DFT results

Formula; Symmetry; Functional; Result
ErScS₃; Pnma; r²SCAN; "hole effective mass along the b axis 0.29 m_e; c-axis hole effective mass 1.4 m_e; hole effective mass along the a axis 2.2 m_e"
Cs₄Ho₃ErSe₈; R-3m; r2SCAN+rVV10; "ab-plane hole mass 0.51 m_e; c-axis hole effective mass 3.9 m_e"
ReTe₂; P-1; r2SCAN+rVV10; "hole effective mass at 14° from [111] 0.42 m_e; effective mass of holes at 18° to the a-axis 1.2 m_e; hole effective mass at 18° from [01−1] 1.6 m_e"
CsAsF₆; R-3; r²SCAN; ab-plane hole mass 40 m_e
BaIr₄In₂Sn₄; I-42m; r²SCAN; "ab-plane hole mass 0.66 m_e; c-axis hole effective mass 0.56 m_e"
CsDy(SO₄)₂; P-3; r²SCAN; "ab-plane hole mass 9.9 m_e; c-axis hole effective mass 14 m_e"
KSmP₄O₁₂; C2/c; r²SCAN; "hole effective mass at 2 degrees from the crystallographic c direction 2.6 m_e; mh* (2° from a*) 45 m_e"
C₈H₁₄ClN₃O₄S; P2₁; r2SCAN+rVV10; hole effective mass along the a axis 2.5 m_e
Sr₂YInS₅; Cmc2₁; r²SCAN; "c-axis hole effective mass 1.2 m_e; hole effective mass along the a axis 1.4 m_e; hole effective mass along the b axis 4.3 m_e"
BaZrSi₂O₇; C2; r²SCAN; "hole effective mass at 18° from [101] 2.0 m_e; hole effective mass along the b axis 3.7 m_e; hole effective mass at 5° from [10−1] 8.3 m_e"
BaCuSeF; P4/nmm; r²SCAN; ab-plane hole mass 0.68 m_e
BaCaZnBi₂; Cmc2₁; r2SCAN+rVV10; "c-axis hole effective mass 0.13 m_e; hole effective mass along the a axis 0.64 m_e; hole effective mass along the b axis 0.73 m_e"
Na₄PbGe₂Te₆; C2; r2SCAN+rVV10; "hole effective mass at 15° from [101] 0.65 m_e; hole effective mass along the b axis 1.2 m_e; hole effective mass at 9° from [10−1] 2.5 m_e"
TbSb3S6; P21/m; r2SCAN+rVV10; "hole effective mass along the b axis 0.76 m_e; hole effective mass at 13° from [10−1] 1.2 m_e; hole effective mass at 12° from [101] 1.6 m_e"
CsMgGaF₆; Imma; r²SCAN; "hole effective mass along the a axis 4.4 m_e; c-axis hole effective mass 17 m_e; hole effective mass along the b axis 31 m_e"
AgCrP₂O₇; P2₁/c; r2SCAN+U; "mh* (10° from a*) 4.6 m_e; hole effective mass at 10 degrees from the crystallographic c direction 7.6 m_e; hole effective mass along the b axis 14 m_e"